low quartz (silica), defect pair of a F interstitial defect and Mg replacing Si by DFT (r2SCAN) (remark: Mg_Si–F_i(+2) can rearrange into a lower defect; the host may rearrange around Mg_Si–F_i(+2); Mg_Si–F_i can rearrange into a lower defect; the host may rearrange around Mg_Si(+1); a lower state of Mg_Si(+1) may be missing; F_i(+1) can rearrange into a lower defect; F_i can rearrange into a lower defect) → binding energy (positive if they attract) (Mg_Si(+1) + F_i(+1) → Mg_Si–F_i(+2)) 1.04 eV
orthorhombic NbNa3S4(100) surface [Fdd2], terminated by half a plane of S, with S, S, NaS, Na, NaNb, NaNb, Na, NaS, S, S, S, 2 S, S, Na, Nb, Na4S2, Nb, Na, S, 2 S, S, S, S, NaS, Na, NaNb, NaNb, Na, NaS, S, S, S, 2 S and S beneath, from the bulk band edges by hybrid DFT (HSE06) → surface ionization energy 7.0 eV
Ag [Im-3m] by DFT (LDA) (remark: doubtful) → extinction coefficient at 589 nm 2.874
tetragonal Ni9VMg2 [P4/mmm] by DFT (r2SCAN) → colour CIELAB (L*) 87, colour CIELAB (a*) 0.00, colour CIELAB (b*) 2, colour CIELAB (C*) 2
triclinic NpSe2BrCl [P-1] by r2SCAN+rVV10 → field gradient Vzz (Br) -11.1 ×10²¹ V/m², field gradient's asymmetry (Br) 0.41, quadrupole coupling size (Br) 82.9 MHz, highest NQR line (Br) 42.6 MHz, field gradient Vzz (Cl) -3.86 ×10²¹ V/m², field gradient's asymmetry (Cl) 0.97
rhombohedral Mo2Ta2Co6O17 [R32] by r2SCAN+U+rVV10 → shear modulus 40 GPa, Young's modulus 102 GPa
In0.4375Ga0.5625As0.125P0.875/GaAs on GaAs(001) by HSE06 + spin-orbit coupling → electron barrier from the first layer into the second -0.140 eV, hole barrier from the first layer into the second -0.368 eV, calculated first layer's gap 1.812 eV, calculated second layer's gap 1.304 eV
triclinic C10H12N2NiO6S2 [P-1] by r2SCAN+rVV10 → electrons per atom (filled shells, N 2p) 3.6, band centre from the valence band top (filled shells, N 2p) -5.30 eV, electrons per atom (filled shells, H 1s) 0.6, band centre from the valence band top (filled shells, H 1s) -6.96 eV, electrons per atom (filled shells, Ni 3d) 8.2, band centre from the valence band top (filled shells, Ni 3d) -1.60 eV
monoclinic ScBiSr2O6 [P21/c] by hybrid DFT (HSE06) → lattice thermal conductivity along a at 300 K by the Boltzmann equation in HSE06 3.76 W/(m K), lattice thermal conductivity along b at 300 K by the Boltzmann equation in HSE06 3.59 W/(m K), lattice thermal conductivity along c at 300 K by the Boltzmann equation in HSE06 3.86 W/(m K), free path beyond which half of the heat is carried at 300 K by the Boltzmann equation in HSE06 46.5 nm, mean lattice thermal conductivity with one isotope of each element at 300 K by the Boltzmann equation in HSE06 3.75 W/(m K), share of the heat-carrying phonons' scattering that is by four-phonon collisions at 300 K by the Boltzmann equation in HSE06 8.1 %
cubic InMn3C [Pm-3m] by DFT (PBEsol) → magnetic moment 0.9 μB per atom
rhombohedral Sn3Au8Ca [R3m] by DFT (r2SCAN) → field gradient Vzz (Ca) -0.22 ×10²¹ V/m², field gradient's asymmetry (Ca) 0.00, quadrupole coupling size (Ca) 0.213 MHz, highest NQR line (Ca) 0.046 MHz
Ti3Cu [Pm-3n] by BEEF-vdW → lowest optical phonon at the zone centre (negative if imaginary) 120.7 cm⁻¹